Crystal & Symmetry & Method & Result \\
\hline
Y4PtTe3 & Cmmm, #65 & r2SCAN+rVV10 & DOS at E_F with SOC 0.51 per eV per atom \\
Ta4GaC3 & P63/mmc, #194 & r2SCAN & DOS at E_F with SOC 0.30 per eV per atom \\
AuZn2Ga8 & C2/m, #12 & r2SCAN & DOS at E_F with SOC 0.28 per eV per atom \\
BaAu2GaAl & I-4m2, #119 & r2SCAN & DOS at E_F with SOC 0.56 per eV per atom \\
Sc5Sn2Sb2 & Cmce, #64 & r2SCAN & DOS at E_F with SOC 0.57 per eV per atom \\
Ta6Cr5Fe & Immm, #71 & r2SCAN & DOS at E_F with SOC 0.61 per eV per atom; SOC-corrected cohesive energy 5.55 eV/atom \\
ScMgPt2 & Fm-3m, #225 & r2SCAN & DOS at E_F with SOC 0.51 per eV per atom; SOC-corrected cohesive energy 5.10 eV/atom \\
YAuZn4 & Cmcm, #63 & r2SCAN & DOS at E_F with SOC 0.49 per eV per atom \\
Tl2Cu3(AsF6)F6 & R-3m & r2SCAN+rVV10 & DOS at E_F with SOC 0.38 per eV per atom \\
AmI4 & P-1, #2 & r2SCAN+rVV10 & DOS at E_F with SOC 0.53 per eV per atom \\
NiPt & P-1, #2 & r2SCAN & DOS at E_F with SOC 0.95 per eV per atom; SOC-corrected cohesive energy 4.94 eV/atom \\
CuTe2 (copper ditelluride) & P-3m1, #164 & r2SCAN+rVV10 & DOS at E_F with SOC 0.51 per eV per atom \\